1. Li2CaMgF6 in R3: vdW-DF ΔHf -3.6 eV/atom
2. Ge4Te3Se in R3m, Ga-for-Ge substitution (Ga_Ge), 9b lattice site, (x, y, z) = (0.16, 0.84, 0.33), growth limit where this defect forms most easily: r2SCAN+rVV10 with HSE06 band edges formation energy (charge +1, Fermi level at VBM) 0.56 eV, formation energy (charge -1, Fermi level at VBM) 0.86 eV
3. CsBiO2 in C2/c: DFT-r2SCAN elastic stiffness C46 -5.0 GPa
4. Ta4Nb3 in R-3m, (0001) face, 13.2-Å-thick slab: DFT-r2SCAN surface energy 2.9 J m⁻²
5. Nb2RuB2 in Immm: DFT-r2SCAN bare Drude plasma energy 4.81 eV, lowest unscreened intraband plasma energy over electric-field directions 4.27 eV, lowest plasmon energy 22.80 eV, solar absorptivity of the opaque material 39 %, VLT (10 nm film) 20 %, spectral extent of optical hyperbolicity 0.00 eV
6. Ba2SrF6 in Immm: DFT-r2SCAN Ba 5p orbital occupancy per atom 5.9, mean energy of the filled barium 5p states measured from the valence band edge -8.08 eV, F 2p orbital occupancy per atom 5.8, mean energy of the filled fluorine 2p states measured from the valence band edge -0.71 eV
7. InSiS3 in C2/m, holes: r2SCAN + SOC peak relaxation-time-normalized power factor at 300 K 15 ×10¹⁰ W/(m K² s), peak relaxation-time-normalized power factor at 600 K 23 ×10¹⁰ W/(m K² s), peak relaxation-time-normalized power factor at 900 K 28 ×10¹⁰ W/(m K² s)
8. Cd2SeS in P3m1, Cd vacancy, site 1b at 1/3 2/3 0.48, in the growth that favours it most: r2SCAN+rVV10 with HSE06 band edges (remark: further charges may be stable) defect formation energy E^f for a mid-gap Fermi level 1.74 eV